DFT results

Calculations on NaUI4Cl2 (C2) with r2SCAN+U yield a total magnetic moment of 0.00 μB/formula unit.
Calculations on PbNi2V2O8 (I41cd) with r2SCAN+U yield a total magnetic moment of 0.00 μB/formula unit.
Calculations on NiAu₂GaO₆ (nickel gold gallium oxide) (C2/c) with r2SCAN+U yield a total magnetic moment of 0.00 μB/formula unit.
With r²SCAN, we obtain for MgAg2Sb (I4/mmm) a total magnetic moment of 0.00 μB/formula unit.
With HISS, we obtain for TiMoHfO9 (P4mm) (remark: doubtful: the cell isn't fully relaxed; another spin order may be lower) a total magnetic moment of 4.00 μB/formula unit.
With HSE, we obtain for GeSi₁₅C₁₆ (I4̄3m) a total magnetic moment of 0.00 μB/formula unit.
Calculations on Mn₂Co₃Sb₂ (manganese cobalt antimonide) (R3m) with GGA-PBE yield a total magnetic moment of 9.00 μB/formula unit.
Calculations on Pd2SbAs2P (Pca21) with r²SCAN yield a total magnetic moment of 0.00 μB/formula unit.
With r²SCAN, we obtain for U3TiGe5 (P63/mcm) a total magnetic moment of 2.14 μB/formula unit.
With r²SCAN, we obtain for Li₂NbVS₄ (lithium niobium vanadium sulfide) (P6̄m2) a total magnetic moment of 0.00 μB/formula unit.
Calculations on intermetallic TiBe₂Zn (R3̄m) with GGA-PBEsol yield a total magnetic moment of 0.6 μB/formula unit.
With r²SCAN, we obtain for KLiB₂O₃F₂ (R32) a total magnetic moment of 0.00 μB/formula unit.
With r²SCAN, we obtain for intermetallic LaCoPd₂Ga₄ (R3̄m) a total magnetic moment of 0.00 μB/formula unit.
With HSE, we obtain for BaMn₂As₂O (P4/mmm) a total magnetic moment of 0.00 μB/formula unit.
With r²SCAN, we obtain for LaMgSi₂ (lanthanum magnesium silicide) (I4₁/amd) a total magnetic moment of 0.00 μB/formula unit.
With r²SCAN, we obtain for Zr₂V₂C₃ (zirconium vanadium carbide) (C2/m) a total magnetic moment of 0.00 μB/formula unit.
With r²SCAN, we obtain for Be₃OF₄ (Amm2) a total magnetic moment of 0.00 μB/formula unit.
Calculations on ZnNiSb₂S₅ (Cm) with r2SCAN+rVV10 yield a total magnetic moment of 0.00 μB/formula unit.
With HSEsol, we obtain for CsLiGa₂S₂Cl₄ (P1) a total magnetic moment of 0.00 μB/formula unit.
With HSE, we obtain for Sc₂GeS₄ (Pnma) a total magnetic moment of 0.00 μB/formula unit.
Calculations on Mn₅Ga₂Si (manganese gallium silicide) (I4/mmm) with GGA-PBEsol (remark: doubtful) yield a total magnetic moment of 0.00 μB/formula unit.
Calculations on Li₂CrInO₄ (lithium chromium indium oxide) (C2/m) with r2SCAN0 yield a total magnetic moment of 0.00 μB/formula unit.
With r2SCAN+rVV10, we obtain for MgZnO₂ (magnesium zinc oxide) (Pmmn) a total magnetic moment of 0.00 μB/formula unit.
With r²SCAN, we obtain for intermetallic CoNi₄Ag₃ (P4mm) (remark: another spin order may be lower) a total magnetic moment of 4.35 μB/formula unit.
With r²SCAN, we obtain for Sc₅As₄Se (Immm) a total magnetic moment of 0.00 μB/formula unit.
With BEEF-vdW, we obtain for intermetallic Ru₂FePd₅ (I4/mmm) (remark: not the ground state) a total magnetic moment of 3.85 μB/formula unit.
Calculations on geikielite (MgTiO₃) with r2SCAN+rVV10 yield a total magnetic moment of 0.00 μB/formula unit.
Calculations on intermetallic Ba₃CaMg₅Bi₆ (P31m) with r2SCANh yield a total magnetic moment of 0.00 μB/formula unit.
Calculations on murdochite-type Ni₆MnO₈ with r²SCAN (remark: not the ground state) yield a total magnetic moment of 15.0 μB/formula unit.
Calculations on Mg₂PoI₂ (R3̄m) with HSE06+D3 yield a total magnetic moment of 0.00 μB/formula unit.
Calculations on CsSrCl3 (Pnma) with r²SCAN yield a total magnetic moment of 0.00 μB/formula unit.
With PBE+U, we obtain for intermetallic Gd₂PtCd₂In₆ (P4/mmm) a total magnetic moment of 0.00 μB/formula unit.